Crystal & Space group & Theory & States at the Fermi level [per eV per atom] \\
\hline
YRhCuGe2 & I-4m2 & DFT (r2SCAN) & 0.66 \\
cubic MoMnCo2 & Fm-3m, no. 225 & DFT (r2SCAN) & 0.30 \\
orthorhombic Mn5Rh & Amm2, no. 38 & DFT (r2SCAN) & 0.63 \\
monoclinic HfZrTiNi3PdAs4 & Pm, no. 6 & DFT (r2SCAN) & 0.12 \\
tetragonal LaPd2P2 & I4/mmm, no. 139 & DFT (r2SCAN) & 0.29 \\
tetragonal Zr2RhIn & P4/mmm, no. 123 & DFT (r2SCAN) & 0.73 \\
hexagonal Y8CuAl3 & P6_3mc, no. 186 & DFT (r2SCAN) & 0.96 \\
orthorhombic Mg5Au & Cmmm, no. 65 & DFT (r2SCAN) & 0.30 \\
Ho2Pd2Pb & P4/mbm & DFT (r2SCAN) & 0.53 \\
tetragonal MgIr4 & I4/m, no. 87 & DFT (r2SCAN) & 0.56 \\
NiRhPt & Cm & DFT (r2SCAN) & 1.14 \\
Hf4MoC3N2 & R-3m & DFT (r2SCAN) & 0.22 \\
Ni3Sb5Te & P2/m & DFT (r2SCAN) & 0.40 \\
tetragonal Nb4FeCo & I422, no. 97 & DFT (r2SCAN) & 0.84 \\
Ca2Ir5Ga4 & Fmmm & DFT (r2SCAN) & 0.65 \\
orthorhombic VPd5Pt6 & Cmmm, no. 65 & DFT (r2SCAN) & 1.13 \\
Mg3Pd2AuGa3 & P-62m & DFT (r2SCAN) & 0.29 \\
Zr3Ru2Ga4 & C2/m & DFT (r2SCAN) & 0.65 \\
triclinic AuGeTe & P1, no. 1 & r²SCAN+rVV10 & 0.033 \\
cubic Lu3SnC & Pm-3m, no. 221 & DFT (r2SCAN) & 0.40 \\
cubic V2W & Fd-3m, no. 227 & DFT (r2SCAN) & 0.48 \\
MgCuGa2 & R3m & DFT (r2SCAN) & 0.21 \\
monoclinic Ca8Ga2Ge & C2/m, no. 12 & DFT (r2SCAN) & 0.38 \\
hexagonal MnPdAs & P-62m, no. 189 & DFT (r2SCAN) & 0.29 \\
orthorhombic Y2AlGe2 & Immm, no. 71 & DFT (r2SCAN) & 0.50 \\
rhombohedral V2InC & R-3m, no. 166 & DFT (r2SCAN) & 0.55 \\
tetragonal SrCuBiSb & P4/nmm, no. 129 & r²SCAN+rVV10 & 0.44 \\
orthorhombic PdPt2Cu2 & Cmmm, no. 65 & DFT (r2SCAN) & 0.75 \\
MgNi12Ga3 & P4/mmm & DFT (r2SCAN) & 0.51 \\
CrFe14Al & P4/mmm & DFT (r2SCAN) & 0.60 \\
monoclinic Mg2In6Ga & C2/m, no. 12 & DFT (r2SCAN) & 0.38 \\
orthorhombic MgPt3 & Cmmm, no. 65 & DFT (r2SCAN) & 0.72 \\